r2SCAN+U predicts that Sr3Fe2SnO9 [P-3m1] has a logarithmic volume derivative of the magnetic moment of 0.33 and a K of 158 GPa.
DFT-r2SCAN gives V4Mn5Ga [P4/mmm, no. 123] a logarithmic volume derivative of the magnetic moment of 1.37 and a K of 89.3 GPa.
DFT-r2SCAN gives Ta6VFe [I4/mmm, no. 139] a logarithmic volume derivative of the magnetic moment of 4.56 and a K of 187 GPa.
DFT-r2SCAN gives Mg2Co3MnS8 [R-3m, no. 166] a logarithmic volume derivative of the magnetic moment of 0.64 and a K of 93.3 GPa.